| Crystal | Space group | System | Theory | Remark | Result |
|---|---|---|---|---|---|
| CuSbS | Pnma | (010) surface, 5.9 Å film | DFT (r2SCAN) | - | surface ionization potential 5.01 eV |
| tetragonal La₂ZrPt₄Ga₃ | #115 | - | DFT (r2SCAN) | elastically unstable | second-order elastic constant C11 143 GPa; second-order elastic constant C12 87.7 GPa; second-order elastic constant C13 119 GPa; second-order elastic constant C33 171 GPa; second-order elastic constant C44 32.4 GPa; second-order elastic constant C66 -2.2 GPa |